First-principles data

When (Zr₀.₆₇Hf₀.₂₅Si₀.₀₈)O₂ glass is calculated with r²SCAN+rVV10 (remark: a learned potential made the glass; this method failed its lab check; its conductivities tend to be low), the Allen-Feldman thermal conductivity at 100 K is 0.442 W/m-K, the Allen-Feldman thermal conductivity at 150 K is 0.636 W/m-K, the Allen-Feldman thermal conductivity at 200 K is 0.777 W/m-K, the Allen-Feldman thermal conductivity at 250 K is 0.877 W/m-K, the Allen-Feldman thermal conductivity at 400 K is 1.03 W/m-K and the Allen-Feldman thermal conductivity at 500 K is 1.08 W/m-K.
We ran r²SCAN+rVV10 on germanium-tellurium-selenium glass (26 at.% Ge, 39 at.% Te and 35 at.% Se) (remark: a learned potential made the glass; this method failed its lab check; its conductivities tend to be low) and found that its Allen-Feldman thermal conductivity at 100 K is 0.120 W/m-K, its Allen-Feldman thermal conductivity at 150 K is 0.125 W/m-K, its Allen-Feldman thermal conductivity at 200 K is 0.127 W/m-K, its Allen-Feldman thermal conductivity at 250 K is 0.128 W/m-K, its Allen-Feldman thermal conductivity at 400 K is 0.129 W/m-K and its Allen-Feldman thermal conductivity at 500 K is 0.130 W/m-K.
We ran r²SCAN+rVV10 on amorphous As34Sb8Te58 (remark: a learned potential made the glass; this method failed its lab check; its conductivities tend to be low) and found that its Allen-Feldman thermal conductivity at 600 K is 0.141 W/m-K.
When Hf-Zr-Y-Sc-O glass (cation ratio Hf:Zr:Y:Sc = 36:28:20:16) is calculated with r²SCAN+rVV10 (remark: a learned potential made the glass; this method failed its lab check; its conductivities tend to be low), the Allen-Feldman thermal conductivity at 600 K is 1.04 W/m-K.
When amorphous Si76Al24 oxynitride with 57% N is calculated with r²SCAN+rVV10 (remark: a learned potential made the glass; this method failed its lab check; its conductivities tend to be low), the Allen-Feldman thermal conductivity at 100 K is 0.477 W/m-K, the Allen-Feldman thermal conductivity at 150 K is 0.754 W/m-K, the Allen-Feldman thermal conductivity at 200 K is 0.966 W/m-K, the Allen-Feldman thermal conductivity at 250 K is 1.12 W/m-K, the Allen-Feldman thermal conductivity at 400 K is 1.40 W/m-K and the Allen-Feldman thermal conductivity at 500 K is 1.50 W/m-K.
We ran r²SCAN+rVV10 on Nb-Ti-W-Zr-O glass (cation ratio Nb:Ti:W:Zr = 38:28:18:16) (remark: a learned potential made the glass; this method failed its lab check; its conductivities tend to be low) and found that its Allen-Feldman thermal conductivity at 100 K is 0.375 W/m-K, its Allen-Feldman thermal conductivity at 150 K is 0.516 W/m-K, its Allen-Feldman thermal conductivity at 200 K is 0.616 W/m-K, its Allen-Feldman thermal conductivity at 250 K is 0.688 W/m-K, its Allen-Feldman thermal conductivity at 400 K is 0.813 W/m-K and its Allen-Feldman thermal conductivity at 500 K is 0.855 W/m-K.
When ITO glass (Sn:In = 54:46) is calculated with r²SCAN+rVV10 (remark: a learned potential made the glass; this method failed its lab check; its conductivities tend to be low), the Allen-Feldman thermal conductivity at 600 K is 0.914 W/m-K.
When La-Si-O glass (cation ratio La:Si = 61:39) is calculated with r²SCAN+rVV10 (remark: a learned potential made the glass; this method failed its lab check; its conductivities tend to be low), the Allen-Feldman thermal conductivity at 600 K is 0.723 W/m-K.